DFT results

cubic struvite analogue CsMgAsO₄·6H₂O by r2SCAN => largest purely electronic Pockels coefficient rel 0.76 pm/V, refractive index (RI) 1.517